DFT results

- W3NbTa2 (Cmmm): PBEsol unit cell volume 197.8 Å³, number of formula units Z 2, volume per atom 16.48 Å³
- Bi2Au2Rb3Cs (Pm): PBEsol unit cell volume (8 atoms) 314.4 Å³
- Al3ScN4 (Amm2): r²SCAN+rVV10 cell volume V 181.9 Å³, number of formula units Z 2, volume per atom 11.37 Å³
- ordered CdSe0.75S0.25 (Pm-3m): PET-OMAD-S (machine-learned potential) unit cell volume 173.7 Å³, number of atoms in the cell 8
- KBa5Ru2H13O (P4/m): r2SCAN volume of the unit cell 325.6 Å³, number of atoms in the cell 22
- AlLaSe2 (Pmn2_1): PET-OMat-S (machine-learned potential) volume of the conventional unit cell 196.8 Å³, number of formula units Z 2
- AuCa2O2Cl (R-3m): AM05 cell volume V (hexagonal axes) 339.0 Å³, number of atoms in the cell 18, volume per atom 18.84 Å³
- Ga2MgSe4 (R-3m): r²SCAN+D3(BJ) unit cell volume (hexagonal axes) 502.9 Å³, number of atoms in the cell 21
- matlockite-type SrClF: r²SCAN+rVV10 cell volume (6 atoms) 116.6 Å³, volume per atom 19.44 Å³
- Al2CuNi2 (R3m): r2SCAN unit cell volume (hexagonal axes, Z = 3) 182.1 Å³, volume per atom 12.14 Å³
- PtPb4C4Sn (P3m1): r2SCAN volume of the conventional unit cell 196.3 Å³, number of formula units Z 1
- C14H14Cl2ZnN2O (P-1): rVV10 volume of the unit cell 719.6 Å³, number of atoms in the cell 68, volume per atom 10.58 Å³
- BaTaO2F3 (P21): r²SCAN+rVV10 unit-cell volume (14 atoms) 203.0 Å³, volume per atom 14.50 Å³
- CoCaF5 (Immm): r2SCAN cell volume V (14 atoms) 203.6 Å³
- Bi3SbSi6S18 (P3): r2SCAN cell volume V 748.2 Å³, number of atoms in the cell 28, volume per atom 26.72 Å³
- MnRb3H6 (Fm-3m): BLYP unit-cell volume (Z = 4) 712.6 Å³